Calculated properties

HSE06 run on Ca4Nb2O9 (space group P21/c), Sm on Ca's site, site 4e at 0.29 0.5 0.77 (remark: further charges may be stable; 4f levels left out) finished: ε(1+/0) − E_v = 4.54 eV, E_c − ε(1+/0) = 0.40 eV
HSE06 run on copper zirconium sulfide Cu4Zr7S16 (space group #160), niobium dopant on a zirconium site, Wyckoff 9b, (x, y, z) = (0.16, 0.84, 0.39) finished: ε(1+/0) − E_v = 0.77 eV, E_c − ε(1+/0) = 0.32 eV
r2SCAN with HSE06 band edges run on wolframite-type gallium orthotantalate, missing gallium atom finished: ε(1-/3-) − E_v = 1.45 eV, E_c − ε(1-/3-) = 3.69 eV
r²SCAN run on baddeleyite-type hafnium dioxide, tantalum–strontium complex (Ta(Hf)–Sr(Hf)) (remark: the host may rearrange around Sr_Hf–Ta_Hf(+1)) finished: ε(1+/0) − E_v = -0.32 eV
HSE06 run on Cd7ZnTe8 (space group F-43m), N on Te's site, site 16e at 0.87 0.87 0.87 finished: ε(0/1-) − E_v = 0.08 eV, E_c − ε(0/1-) = 1.53 eV
r2SCAN with HSE06 band edges run on Ag2VO2(AsO4) (space group #2), native oxygen interstitial finished: ε(0/1-) − E_v = 1.56 eV, E_c − ε(0/1-) = 1.35 eV, ε(1-/2-) − E_v = 1.82 eV, E_c − ε(1-/2-) = 1.08 eV
DD-RSH-CAM run on strontium tantalum fluoride SrTaF7 (space group #11), tantalum-on-strontium antisite defect (remark: further charges may be stable) finished: ε(4+/3+) − E_v = 2.45 eV, E_c − ε(4+/3+) = 9.27 eV, ε(3+/2+) − E_v = 7.42 eV, E_c − ε(3+/2+) = 4.29 eV, ε(2+/1+) − E_v = 8.63 eV, E_c − ε(2+/1+) = 3.08 eV
r²SCAN run on elemental silicon, sodium–carbon complex (Na(i)–C(Si)) (remark: the host may rearrange around C_Si–Na_i(-1)) finished: ε(1+/1-) − E_v = 0.61 eV
r2SCAN+rVV10 with HSE06 band edges run on ordered InAs0.875P0.125 (space group #216), oxygen dopant on an arsenic site, Wyckoff site 4a, x = 0, y = 0, z = 0 (remark: further charges may be stable) finished: ε(1+/0) − E_v = 0.53 eV, E_c − ε(1+/0) = 0.00 eV